Computed values

ZrKCs2OBr5 [#107] by DFT (PBEsol) (remark: doubtful) => hole mass (harmonic mean over directions) 1.230 m_e
CdSiP2 chalcopyrite, uniaxially strained by -2.4% along [110] by DFT-LDA => hole mass (harmonic mean over directions) 0.267 m_e [expt.: unstrained CdSiP2 (chalcopyrite, I-42d): hole mass 0.7 m_e]
SnPbSi2O8 [Cmm2] by DFT-LDA => hole mass (harmonic mean over directions) 1.607 m_e
ordered CaBiO2I0.25Br0.75 [#8], -1.5% equibiaxial strain in (010), other strain components zero by DFT (PBEsol) => hole mass (harmonic mean over directions) 1.603 m_e, energy relative to the unstrained cell 3.551 meV/atom, mean in-plane stress, positive in tension -1.718 GPa
Te2Se [#186], uniaxially strained by -1.5% along [0001] by DFT-LDA => hole mass (harmonic mean over directions) 0.271 m_e
alpha-SnS [#62], +0.8% biaxial strain parallel to (001) by DFT (PBEsol) (remark: doubtful: it relaxed to a cell whose proportions differ from the given one's by over 8%) => hole mass (harmonic mean over directions) 0.209 m_e, energy relative to the unstrained cell 0.501 meV/atom, mean in-plane stress, positive in tension 0.440 GPa [expt.: unstrained SnS (orthorhombic, Pnma): hole mass 0.95 m_e (density-of-states)]
BaCa3Se4 [Cmmm] by DFT (PBEsol) => hole mass (harmonic mean over directions) 0.413 m_e, shear modulus (Hill average) 29.72 GPa, Young's modulus (Hill average) 73.99 GPa, Poisson's ratio (Hill average) 0.245, longitudinal speed of sound in a polycrystal 4.536 km/s
Ba3As2O8 [#166] by r2SCAN meta-GGA (remark: doubtful: two programs disagree under PBEsol) => hole mass (harmonic mean over directions) 2.324 m_e
scheelite-type VLuO4 [#88], uniaxially strained by +1.6% along [100] by DFT (PBEsol) => hole mass (harmonic mean over directions) 1.953 m_e, energy relative to the unstrained cell 1.340 meV/atom, uniaxial stress, positive in tension 2.576 GPa
LuLaSe3 [#62] by DFT (PBEsol) => hole mass (harmonic mean over directions) 0.359 m_e, shear modulus (Hill average) 27.64 GPa, Young's modulus (Hill average) 72.00 GPa, Poisson's ratio (Hill average) 0.302, longitudinal speed of sound in a polycrystal 3.752 km/s
BiMg4SbP2O12 [#38] by SOGGA11 => hole mass (harmonic mean over directions) 4.822 m_e, energy of mixing from Mg2BiPO6 and Mg2SbPO6 in the Cmcm structure -0.829 meV/atom
Mg3Pb3Se5Te [P3m1], on the lattice of Mg3Cd3Se5Te by r2SCAN meta-GGA => hole mass (harmonic mean over directions) 0.794 m_e
ordered Sb2Se1.25S0.25Te1.5 [#8], uniaxially strained by +3% along [100] by rev-vdW-DF2 => hole mass (harmonic mean over directions) 0.408 m_e, energy relative to the unstrained cell 2.132 meV/atom, uniaxial stress, positive in tension 0.759 GPa
ordered Ba0.5Sr0.5AgP0.5As0.5 [#44] by EV93 => hole mass (harmonic mean over directions) 0.088 m_e
SiO2 [#182], uniaxially strained by -0.8% along [0001] by DFT (PBEsol) (remark: doubtful) => hole mass (harmonic mean over directions) 1.645 m_e
columbite-type SnO2 by HSE06 hybrid DFT (remark: doubtful) => hole mass (harmonic mean over directions) 1.504 m_e
InSc3BN5 [#44] by DFT (PBEsol) => hole mass (harmonic mean over directions) 0.673 m_e
TiLi2F6 [#162] by r2SCAN meta-GGA (remark: doubtful) => hole mass (harmonic mean over directions) 2.188 m_e
La2SeO5 [#39] by rVV10 (remark: doubtful) => hole mass (harmonic mean over directions) 5.691 m_e
CuLiSr2P2 [#25], m/n superlattice, m = 1, n = 1 by HSE06 hybrid DFT => hole mass (harmonic mean over directions) 0.365 m_e, shear modulus (Hill average) 38.86 GPa, Young's modulus (Hill average) 94.29 GPa, Poisson's ratio (Hill average) 0.213, longitudinal speed of sound in a polycrystal 5.204 km/s, transverse speed of sound in a polycrystal 3.141 km/s
ordered SnSe0.5Te0.5, two-dimensional (2D) nanosheet, +1.2% equibiaxial in-plane strain by DFT (PBEsol) (remark: doubtful: the gap is so narrow that the bands may be inverted) => hole mass (harmonic mean over directions) 0.084 m_e
LuNbS2O2 [C2] by r²SCAN+D3(BJ) => hole mass (harmonic mean over directions) 0.781 m_e
ordered Cd2PbSe1.5S0.5Te [#5] by PBEsol+D3(BJ) => hole mass (harmonic mean over directions) 0.735 m_e
ordered Ge3Sn0.5Si1.5C3 [#6] by DFT (PBEsol) (remark: doubtful: the gap is so narrow that the bands may be inverted) => hole mass (harmonic mean over directions) 0.491 m_e
C6Cl4S4 [#14] by r²SCAN+rVV10 => hole mass (harmonic mean over directions) 2.814 m_e
HfO2 [P42/nmc] by DFT (PBEsol) (remark: doubtful) => hole mass (harmonic mean over directions) 1.371 m_e
CdS [R-3m] by TASK => hole mass (harmonic mean over directions) 1.370 m_e [expt.: CdS (wurtzite, zincblende): hole mass 0.8 m_e (300 K)]
NbScPbBaO6 [#146] by SOGGA (remark: doubtful) => hole mass (harmonic mean over directions) 2.682 m_e
CdAg2SiS2Se2 [#42] by DFT-LDA (remark: doubtful: the gap is so narrow that the bands may be inverted) => hole mass (harmonic mean over directions) 0.648 m_e
GeSi13 [Cm], -0.8% uniaxial strain along [010] by r2SCAN meta-GGA => hole mass (harmonic mean over directions) 0.219 m_e, energy relative to the unstrained cell 0.718 meV/atom, uniaxial stress, positive in tension -1.412 GPa
C3I3N3 [#167] by DFT-LDA (remark: doubtful) => hole mass (harmonic mean over directions) 1.436 m_e
chalcopyrite GaAgS2 [#122] by DFT (PBEsol) => hole mass (harmonic mean over directions) 0.353 m_e